DFT (r2SCAN) run on MgIn2Al [I-4m2] finished: small-sphere absorption in water over the 400–700 nm range = 3.4 μm²/μm³, small-sphere absorption in water over the 700–1350 nm range = 1.1 μm²/μm³
DFT (r2SCAN) run on hexagonal Sc8RhGa3 [P6_3mc, hexagonal] finished: small-sphere absorption in water over the 400–700 nm range = 17 μm²/μm³, small-sphere absorption in water over the 700–1350 nm range = 4.3 μm²/μm³
DFT (r2SCAN) run on Sr2NiPtIn4 [Amm2] finished: small-sphere absorption in water over the 400–700 nm range = 18 μm²/μm³, small-sphere absorption in water over the 700–1350 nm range = 6.5 μm²/μm³
DFT (r2SCAN) run on rhombohedral Ca2Cu15Ga2 [R-3m, rhombohedral] finished: small-sphere absorption in water over the 400–700 nm range = 21 μm²/μm³, small-sphere absorption in water over the 700–1350 nm range = 2.4 μm²/μm³
r²SCAN+rVV10 run on hexagonal Y2AsTe [P6_3/mmc, hexagonal] finished: small-sphere absorption in water over the 400–700 nm range = 13 μm²/μm³, small-sphere absorption in water over the 700–1350 nm range = 11 μm²/μm³
DFT (r2SCAN) run on hexagonal Sc2Ir12Si7 [P-6, hexagonal] finished: small-sphere absorption in water over the 400–700 nm range = 12 μm²/μm³, small-sphere absorption in water over the 700–1350 nm range = 3.3 μm²/μm³
DFT (r2SCAN) run on orthorhombic ScNiRhCu [Pmmm, orthorhombic] finished: small-sphere absorption in water over the 400–700 nm range = 10 μm²/μm³, small-sphere absorption in water over the 700–1350 nm range = 4.0 μm²/μm³
DFT (r2SCAN) run on MgZrRh2 [P4/mmm] finished: small-sphere absorption in water over the 400–700 nm range = 17 μm²/μm³, small-sphere absorption in water over the 700–1350 nm range = 4.7 μm²/μm³